{"formula": "trigonal InSiTe₃", "sg": "#162", "case": "at a temperature of 600 K", "xc": "r2SCAN+rVV10", "phononic part of the thermal conductivity [W/(m K)]": 0.99, "κ_lat without phonon-isotope scattering [W/(m K)]": 0.99, "phonon thermal conductivity κph in grains of size 100 nm [W/(m K)]": 0.77, "thermal diffusivity due to phonons [mm²/s]": 0.76, "isochoric heat capacity per unit volume [MJ/(m³ K)]": 1.30, "anharmonic linewidth/frequency (heat-capacity-weighted, %)": 5.1}
{"formula": "tetragonal Y₂Pb", "sg": "#129", "xc": "r2SCAN meta-GGA", "density [g/cm³]": 7.153, "average nearest-neighbour interatomic distance [Å]": 3.204, "lattice parameter a [Å]": 4.580, "unit-cell parameter c [Å]": 8.522, "average Pb-site bond length (9 nearest neighbors) [Å]": 3.287}
{"formula": "tetragonal Ru₂TiAl", "sg": "#123", "xc": "r2SCAN meta-GGA", "reflectance (λ = 450 nm) [%]": 56, "reflectance (λ = 550 nm) [%]": 52, "reflectance (λ = 633 nm) [%]": 46, "reflectance (λ = 650 nm) [%]": 46}
{"formula": "MgGa2SnO6", "sg": "R3", "case": "holes", "xc": "HSE06 + spin-orbit coupling", "maximum PF/τ at 300 K [×10¹⁰ W/(m K² s)]": 23, "maximum PF/τ at 600 K [×10¹⁰ W/(m K² s)]": 40, "maximum PF/τ at 900 K [×10¹⁰ W/(m K² s)]": 44}